Calculated properties

1. Pd14PtCu [Amm2]: r²SCAN magnetisation μ_0M 0.28 T, electron spin polarisation at ε_F -59 %
2. Rb₂TlBiO₄ [I4̄, #82]: r2SCAN shifted to the HSE06 gap calculated E_onset − E_g 0.49 eV, absorption threshold for vertical transitions at α = 10 μm⁻¹ 2.38 eV, direct optical absorption coefficient α at λ = 589 nm 0.00 per μm, limiting efficiency of a 0.5-micrometre-thick solar cell based on the direct absorption spectrum 11.1 %
3. CaLaAlO₄ [I4mm, #107], at 600 K: r²SCAN phonon thermal conductivity in the a direction inside one 100 nm grain 3.7 W/(m K), lattice contribution to the thermal conductivity along b within one grain of size 100 nm 3.7 W/(m K), intragrain lattice thermal conductivity along c for a grain size of 100 nm 2.2 W/(m K)
4. Fe5Co [Cmmm], (151) surface: r²SCAN specific surface energy 2.75 J/m^2